DFT results

crystal; symmetry; theory; result
CoErC; #131; r2SCAN; "shortest Co–C distance 1.81 Å; shortest Er–C distance 2.48 Å"
GaPtDy; #62; r2SCAN; "shortest Pt–Ga distance 2.59 Å; shortest Dy–Pt distance 2.90 Å"
CeLi8O6; #148; r2SCAN; "shortest Li–O distance 1.88 Å; shortest Ce–O distance 2.26 Å"
ScMgPt2; P4/mmm; r2SCAN; "shortest Mg–Pt distance 2.78 Å; shortest Sc–Pt distance 2.81 Å"
AuPd4Te; #65; r2SCAN; "shortest Pd–Au distance 2.79 Å; shortest Pd–Te distance 2.79 Å"
Sb2TeI; #166; r2SCAN+rVV10; "distance between nearest antimony atoms 2.90 Å; shortest Sb–Te distance 2.97 Å; shortest Sb–I distance 3.20 Å"
SnNiYb; #62; r2SCAN; "shortest Ni–Sn distance 2.60 Å; shortest Yb–Ni distance 2.96 Å"
Cs2MnCl4F2; I4/mmm; r2SCAN+U+rVV10; "shortest Mn–F distance 1.81 Å; shortest Mn–Cl distance 2.29 Å; shortest Cs–F distance 3.47 Å"
CrZnAsO6; #102; r2SCAN+U; "shortest As–O distance 1.79 Å; shortest Cr–O distance 1.83 Å; shortest Zn–O distance 1.98 Å"
RbMn(CN)3; P21/c; r2SCAN; "shortest C–N distance 1.17 Å; shortest Mn–C distance 1.93 Å; shortest Mn–N distance 2.17 Å; shortest Rb–N distance 3.07 Å"
VScNaF6; #102; r2SCAN+U; "shortest Sc–F distance 2.02 Å; shortest V–F distance 2.08 Å; shortest Na–F distance 2.21 Å"
NaPu2F7; R-3m; r2SCAN+U; "shortest Pu–F distance 2.21 Å; shortest Na–F distance 2.50 Å"
CoCe7Br12; #1; r2SCAN+rVV10; "shortest Ce–Co distance 2.68 Å; shortest Ce–Br distance 2.99 Å"
Pd6MgSi4; #187; r2SCAN; "shortest Pd–Si distance 2.40 Å; shortest Mg–Si distance 2.95 Å"
SnNi2Ti2; #127; r2SCAN; "distance between nearest nickel atoms 2.44 Å; shortest Ti–Ni distance 2.55 Å; shortest Ni–Sn distance 2.70 Å"
V4Mn2Ge3C3; C2/c; r2SCAN; "shortest V–C distance 2.00 Å; shortest Mn–C distance 2.07 Å; shortest Mn–Ge distance 2.60 Å"
LaCaSb4; #65; r2SCAN+rVV10; "distance between nearest antimony atoms 3.06 Å; shortest Ca–Sb distance 3.27 Å; shortest La–Sb distance 3.34 Å"
AlGa4Cu3La2; #115; r2SCAN; "shortest Cu–Ga distance 2.45 Å; shortest Ga–Al distance 2.57 Å; shortest La–Ga distance 3.23 Å"
Ba3YGa2O8; C2/m; r2SCAN; "shortest Ga–O distance 1.84 Å; shortest Y–O distance 2.22 Å; shortest Ba–O distance 2.53 Å"
AlGaAg4; #2; r2SCAN; "shortest Ag–Al distance 2.76 Å; shortest Ag–Ga distance 2.76 Å; distance between nearest silver atoms 2.79 Å"
HfAg3F8; #221; r2SCAN; "shortest Hf–F distance 2.13 Å; shortest Ag–F distance 2.44 Å"
C5H8N6OS2; #2; r2SCAN+rVV10; "shortest H–N distance 1.01 Å; shortest C–H distance 1.09 Å; shortest C–O distance 1.24 Å; shortest C–N distance 1.32 Å; shortest N–S distance 1.62 Å; shortest C–S distance 1.70 Å"
MnCuSrTe3; #11; r2SCAN+rVV10; "distance between nearest copper atoms 2.62 Å; shortest Cu–Te distance 2.62 Å; shortest Mn–Te distance 2.79 Å; shortest Sr–Te distance 3.31 Å"
InCsP; #12; r2SCAN+rVV10; "shortest In–P distance 2.64 Å; shortest Cs–P distance 3.44 Å"